Calculated properties

Within DFT-r2SCAN, PtSbSe in P213 is found to have a modulus of rigidity (G) of 40.3 GPa, an E-modulus of 107 GPa, a transverse contraction ratio of 0.33, a ρ_calc of 10.1 g/cm^3, a hydrostatic bulk modulus of 107 GPa and a universal elastic anisotropy index of 0.10. Within r2SCAN+U, La1 Ni1 O4 Sr1 in Cmcm, orthorhombic is found to have a modulus of rigidity (G) of 78.4 GPa, an E-modulus of 200 GPa, a transverse contraction ratio of 0.27, a ρ_calc of 6.37 g/cm^3, a hydrostatic bulk modulus of 147 GPa and a universal elastic anisotropy index of 0.11.